| compound | space group | method | unit cell volume [Å³] | number of formula units Z |
|---|---|---|---|---|
| Ag2 Fe1 Mg1 | No. 123 | r2SCAN meta-GGA | 649.6 | 10 |